First-principles data

At the r²SCAN level, orthorhombic CuPtSc (Pnma) shows a unit cell volume (Z = 4) of 198.1 Å³ and a volume per atom of 16.51 Å³.

According to r²SCAN, high-pressure clinoenstatite (MgSiO$_3$) (C2/c) has a unit cell volume (40 atoms) of 402.0 Å³.

According to CHGNet 0.3.0+D3(BJ) (machine-learned potential), trigonal Te (P3$_1$21) has a unit cell volume of 100.7 Å³ and a number of atoms in the cell of 3.

According to r²SCAN, monoclinic In$_2$Au$_4$Ag$_3$ (C2/m) has a cell volume of 328.5 Å³ and a number of atoms in the cell of 18.

According to PBE, orthorhombic Ni$_4$Sc$_3$Si$_4$ (Immm) has a unit cell volume (Z = 2) of 314.6 Å³.

At the PBE level, hexagonal AlTi (P$\bar{6}$m2) shows a unit cell volume (2 atoms) of 33.34 Å³.

At the r²SCAN+rVV10 level, triclinic BiAu$_2$AgO (P1) shows a unit cell volume (Z = 16) of 1481 Å³.

At the r²SCAN level, orthorhombic NiMg$_2$S$_4$ (Cmmm) shows a unit cell volume of 258.5 Å³ and a number of atoms in the cell of 14.

According to r²SCAN, Li2CoO2 (P-3m1) has a conventional cell volume (Z = 1) of 42.35 Å³.

At the LDA level, hexagonal Ti$_3$Te (P6$_3$/mmc) shows a conventional cell volume (8 atoms) of 132.5 Å³ and a volume per atom of 16.57 Å³.

At the LDA level, rhombohedral AlGaNSb (R3m) shows a volume of the conventional unit cell (hexagonal axes, 12 atoms) of 213.4 Å³ and a volume per atom of 17.79 Å³.

At the HSE06 level, hexagonal RhLaAs (P6$_3$/mmc) shows a unit-cell volume (6 atoms) of 130.8 Å³.